Simulation summary

HSE06+D3 predicts that bismuth telluroiodide (space group P3m1) has a net moment of 0.00 μB/atom. r2SCAN+rVV10 gives Fr2PoI4Br2 (space group I4/mmm) a net moment of 0.00 μB/atom. r2SCAN+rVV10 gives MnGaSb2O6 (space group P1) (remark: the magnetic order is undecided) a net moment of 0.40 μB/atom. DFT-PBE predicts that La2CoHfO6 (space group Fm-3m) (lattice fixed to that of La2CoTiO6) has a net moment of 0.09 μB/atom. HSE06+D3 predicts that Sc(SeH)S (space group Cmc21) has a net moment of 0.00 μB/atom. HSE06+D3 predicts that YSI (space group Pmmn) has a net moment of 0.00 μB/atom. r2SCAN+rVV10 predicts that LuAu3Te3 (space group R-3c) has a net moment of 0.00 μB/atom. r2SCAN+U+rVV10 predicts that CsFe2OCl5 (space group C2/m) has a net moment of 0.00 μB/atom.